Al2Bi8InPbSr4 [Pmm2] / TM / density of states N(E) averaged over approximately E_F ± 0.4 eV 0.470 states/eV per atom
bronze-phase O2Ti, +6.75% shear strain between [001] and [010] / LDA (remark: doubtful) / reciprocal of the direction-averaged inverse hole effective mass 3.622 m_0 [observed: unstrained O2Ti (anatase, I41/amd): hole mass 0.8 m_e (298 K)]
BiCa2FeO6 [C2/m] / r2SCAN+U / Fe-site μ_spin magnitude (incl. SOC) 3.95 μ_B
PtSbTm [F-43m], O_Sb defect, in the growth that favours it most / r2SCAN with HSE06 band edges / formation energy E_f of the defect with charge +1 for a Fermi level at the top of the valence band 4.93 eV / formation energy E_f of the defect with charge 0 for a Fermi level at the top of the valence band 4.51 eV / formation energy E_f of the defect with charge -1 for a Fermi level at the top of the valence band 4.53 eV / formation energy E_f of the defect with charge -2 for a Fermi level at the top of the valence band 5.34 eV / formation energy E_f of the defect with charge -3 for a Fermi level at the top of the valence band 6.41 eV
As3C3Ta4V2 [C2/c] / r²SCAN / Fermi-level density of states 0.45 per eV per atom
Mg2N4SrW [Pmn21] / r²SCAN / constant-volume specific heat (Cv, 298 K) 0.394 J g⁻¹ K⁻¹
FLaPo [P63/mmc] / r²SCAN / nearest-neighbour La–F distance 2.51 angstrom / nearest-neighbour La–Po distance 3.43 angstrom
Sc10Ge3Sb3 [P-62m] / r²SCAN / EFG V_zz (Ge) 7.21 ×10²¹ V/m² / asymmetry parameter of the electric field gradient at Ge 0.27 / Ge NQCC (absolute value) 34.2 MHz / highest NQR transition frequency for Ge 5.66 MHz / EFG V_zz (Sb) 10.5 ×10²¹ V/m² / asymmetry parameter of the electric field gradient at Sb 0.09
Li3La6ZnIn3Se16 [R3c], temperature: 300 / r²SCAN / LTC in the direction of easiest heat flow at 300 K from the phonon Boltzmann equation at the r2SCAN level 1.04 W/(m K) / Tr(κ_L)/3 of the isotopically pure material at 300 K (BTE, r2SCAN functional) 0.98 W/(m K) / Γ_4ph/Γ_total of heat-carrying phonons at 300 K (r2SCAN, BTE) 6.4 % / mean free path above which phonons carry half of the heat at 300 K (Boltzmann transport, r²SCAN) 43.6 nm / κ_lat along the a axis at 300 K from the phonon Boltzmann equation in r2SCAN 0.95 W/(m K) / lattice thermal conductivity along the b axis at 300 K (BTE, r2SCAN) 0.95 W/(m K)
Ir2Si2Sr [Fddd] / r²SCAN / elastic stiffness constant C11 149 GPa / elastic stiffness constant C12 74.3 GPa / elastic stiffness constant C13 113 GPa / elastic stiffness constant C22 267 GPa / elastic stiffness constant C23 95.7 GPa / elastic stiffness constant C33 251 GPa
ClH2O2Pu [P21/m] / r²SCAN / net spin moment 0.00 μ_B/atom
BaInPtZn [R3m] / GGA-PBEsol / second-order elastic constant C13 35.90 GPa / second-order elastic constant C33 64.46 GPa / second-order elastic constant C44 13.17 GPa / Poisson's ratio (Voigt–Reuss–Hill average) 0.353 / speed of sound (longitudinal, polycrystalline) 3.116 km/s / polycrystalline shear wave velocity 1.484 km/s
ordered Ta0.5Nb0.5As2 [Cm] / HISS+SOC (remark: doubtful: so small a gap may close between the k-points) / calculated band gap 0.02 eV
monoclinic CuF2 [P21/c], (11-1) surface, ending in F over F and 2 Cu / r²SCAN / F surface-atom displacement along the outward normal, referenced to the slab center -0.08 angstrom
NiTiZn5 [P4/mmm] / r²SCAN / d ln M/d ln V 2.44 / bulk modulus under hydrostatic loading 111 GPa
cobalt (0001) (P63/mmc)/AlInAs2 (100) (P-4m2) [zincblende (110)] interface / r2SCAN+rVV10 / d_min (film–substrate) 2.42 angstrom / interfacial dipole shift 0.729 eV